r²SCAN gives ordered PtGa0.75Al0.25 (R3) a permittivity at 633 nm (ε1) of 5.9 and a permittivity at 633 nm (ε2) of 18. r²SCAN gives CaCu6Ga6 (Immm) a permittivity at 633 nm (ε1) of -9.8 and a permittivity at 633 nm (ε2) of 27. r²SCAN gives Zr6CN2 (P-31m) a permittivity at 633 nm (ε1) of 2.7 and a permittivity at 633 nm (ε2) of 16. r²SCAN predicts that BiGa4In (F-43m) has a permittivity at 633 nm (ε1) of -52 and a permittivity at 633 nm (ε2) of 20. r²SCAN gives AgPd4Sc5 (P4/mmm) a permittivity at 633 nm (ε1) of -4.6 and a permittivity at 633 nm (ε2) of 5.4. r²SCAN predicts that ordered BaSn0.5Ge0.5 (P2_1/m) has a permittivity at 633 nm (ε1) of 10 and a permittivity at 633 nm (ε2) of 15. r²SCAN predicts that L21 InPt2Sc has a permittivity at 633 nm (ε1) of -8.6 and a permittivity at 633 nm (ε2) of 5.2. r²SCAN gives HfNi2Zn (Fm-3m) a permittivity at 633 nm (ε1) of 3.3 and a permittivity at 633 nm (ε2) of 14. r²SCAN predicts that InMg2Pt (P4/mmm) has a permittivity at 633 nm (ε1) of -21 and a permittivity at 633 nm (ε2) of 15. r²SCAN gives CoNiTi4 (P4/mmm) a permittivity at 633 nm (ε1) of 1.8 and a permittivity at 633 nm (ε2) of 25. r²SCAN gives Al20PrV2 (Fd-3m) a permittivity at 633 nm (ε1) of -13 and a permittivity at 633 nm (ε2) of 25. r²SCAN predicts that LaRh (Cmcm) has a permittivity at 633 nm (ε1) of 1.7 and a permittivity at 633 nm (ε2) of 27. r²SCAN predicts that GeSnSr (P6_3/mmc) has a permittivity at 633 nm (ε1) of 17 and a permittivity at 633 nm (ε2) of 18. r²SCAN gives MoTaW2 (Imm2) a permittivity at 633 nm (ε1) of -2.0 and a permittivity at 633 nm (ε2) of 25. r²SCAN predicts that In2Mg (P2/m) has a permittivity at 633 nm (ε1) of -39 and a permittivity at 633 nm (ε2) of 17. r²SCAN predicts that Si5Sr3 (Fdd2) has a permittivity at 633 nm (ε1) of 5.7 and a permittivity at 633 nm (ε2) of 12.